## tetragonal Au2Hg3S4 in No. 121
HSE06 results
theoretical Eg^dir: 1.21 eV

## SrOs2O6 in Amm2
r2SCAN results
theoretical Eg^dir: 0.61 eV

## rhombohedral F6PdSn in No. 148
r2SCAN results
theoretical Eg^dir: 2.48 eV

## monoclinic GeO6Ti2 in No. 5
HSE06 results
theoretical Eg^dir: 5.90 eV
mass density: 2.23 g/cm³
energy relative to competing phases: 76 meV per atom

## orthorhombic MnO4Se in No. 63
PBE results
theoretical Eg^dir: 1.13 eV

## tetragonal CdMgS4Si in No. 82
HSE06 results
theoretical Eg^dir: 3.87 eV

## Ba2CaMoO6 in I4/m
HSE06 results
theoretical Eg^dir: 3.56 eV

## BaTe in Pm-3m
HSE06 results
theoretical Eg^dir: 1.72 eV

## rhombohedral BInO2 in No. 166
HSE06 results
theoretical Eg^dir: 1.25 eV

## rhombohedral Br3RbSn in No. 161
HSE06 results
theoretical Eg^dir: 2.73 eV

## rhombohedral N2NaTa in No. 166
PBE results
theoretical Eg^dir: 1.89 eV

## alpha-CdO4S
r²SCANh results
theoretical Eg^dir: 5.35 eV
mass density: 4.74 g/cm³
energy relative to competing phases: -94 meV per atom
experiment: density 4.69 g/cm³ (293 K)